{"compound": "trigonal Fr3Lu(PO4)2", "space_group": "P-3m1", "system": "point defect Sm_Lu, in the growth environment that most promotes this defect", "method": "r2SCAN with HSE06 band edges", "remark": "Its formation energy is below zero at every Fermi level, so either the crystal takes up this defect in bulk, or a competing phase that would limit it isn't listed", "energy of formation for net charge 0 with the electron chemical potential at the VBM [eV]": -0.16}
{"compound": "63.6Ga2O3-23.4In2O3-13.1ZnO glass (mol%)", "method": "r2SCAN+rVV10", "remark": "a learned potential made the glass", "density [g/cm3]": 5.63}